First-principles data

BEEF-vdW run on ordered GaSe0.5S0.5 [R-3m], Cl_S defect, 1 in 8 (remark: doubtful: the moment doesn't fit the electron count, so bands are partly filled on this k-mesh) finished: M_tot per cell = 0.556 μ_B, maximum atom-resolved spin moment = 0.061 μ_B
r²SCAN+rVV10 run on CrSc2SbO8 [Cmmm], V_Sc⁰ defect, 24-atom cell finished: M_tot per cell = 0.961 μ_B, maximum atom-resolved spin moment = 0.126 μ_B
PBEsol+SOC run on OsPbBaO6 [P312], Pb_i⁰ defect, 27-atom cell (remark: doubtful: the moment doesn't fit the electron count, so bands are partly filled on this k-mesh) finished: M_tot per cell = 1.795 μ_B, maximum atom-resolved spin moment = 0.378 μ_B, magnitude of the largest atomic orbital magnetic moment = 0.077 μ_B
PBEsol+U run on Ni2GeO4 [Fd-3m], Cl substituting for O, 1 in 32 finished: M_tot per cell = 31.01 μ_B, maximum atom-resolved spin moment = 1.793 μ_B
DFT-PBEsol run on Cs3SbTe3 [R3m], Pb_Sb defect, 1 in 4 finished: M_tot per cell = 0.990 μ_B, maximum atom-resolved spin moment = 0.128 μ_B
optB86b-vdW run on TiZrHf2O8 [P-42m], V_Hf⁰ defect, 24-atom cell finished: M_tot per cell = 4 μ_B, maximum atom-resolved spin moment = 0.489 μ_B
DFT (LDA) run on Cd3Mg2Se3Te2 [Cm], Cd_Te⁰ defect (next to 1 Cd and 3 Mg), 30-atom cell (remark: doubtful: the moment doesn't fit the electron count, so bands are partly filled on this k-mesh) finished: M_tot per cell = 1.146 μ_B, maximum atom-resolved spin moment = 0.101 μ_B
rVV10 run on GaS [R-3m], Co_Ga defect, 1 in 14 finished: M_tot per cell = 2 μ_B, maximum atom-resolved spin moment = 1.674 μ_B
DFT-PBEsol run on InNaCs2H6 [Fm-3m], Sr_Cs defect, 1 in 8 (remark: doubtful) finished: M_tot per cell = 0.229 μ_B, maximum atom-resolved spin moment = 0.006 μ_B
SCAN+rVV10 run on ZrSi3O8 [Cmmm], V_Si⁰ defect (site 2 of 2), 24-atom cell finished: M_tot per cell = 4 μ_B, maximum atom-resolved spin moment = 0.654 μ_B
DFT-PBEsol run on Ga2MnTa [P4/mmm], He_i⁰ defect, 32-atom cell (remark: doubtful) finished: M_tot per cell = 20.77 μ_B
vdW-DF-C09 run on MgBaF4 [Cmc2_1], Cu_Mg defect, 1 in 4 finished: M_tot per cell = 1 μ_B, maximum atom-resolved spin moment = 0.691 μ_B